{"formula": "Ge₂₅Sb₉Se₆₁Te₅ glass", "xc": "r²SCAN with HSE06's shift", "remark": "a learned potential made the glass", "n(1550 nm)": 2.704}
{"formula": "Ge₃₆Sb₃₂S₃₂ glass", "xc": "r²SCAN with HSE06's shift", "remark": "a learned potential made the glass", "n(1550 nm)": 4.180}